DFT results

tetragonal MgRb2SiTe4 [I-42m] | r2SCAN+rVV10 | unit cell volume 549.0 Å³ | number of atoms in the cell 16
tetragonal Co4PdPt3 [P4mm] | DFT (LDA) | unit cell volume (8 atoms) 100.0 Å³ | volume per atom 12.50 Å³
rhombohedral CoCuOSe [R3m] | DFT-PBEsol | unit cell volume (hexagonal axes) 165.4 Å³ | number of formula units Z 3 | volume per atom 13.78 Å³
cubic Si5Sn3 [P-43m] | PET-OMat-S (machine-learned potential) | unit cell volume (8 atoms) 206.4 Å³
monoclinic Ag3KO6Rb2 [P2/m] | SevenNet-l3i5 (machine-learned potential) | unit cell volume 218.8 Å³ | number of atoms in the cell 12 | volume per atom 18.23 Å³
rhombohedral AlC3RuTi5 [R3m] | DFT (LDA) | unit cell volume (hexagonal axes) 362.8 Å³ | number of formula units Z 3
orthorhombic GeNi3Pd2Si3 [Amm2] | DFT-r2SCAN | unit cell volume 232.7 Å³ | number of formula units Z 2
monoclinic AuCuK2Se2 [C2/m] | DFT-r2SCAN | unit cell volume (12 atoms) 374.7 Å³ | volume per atom 31.23 Å³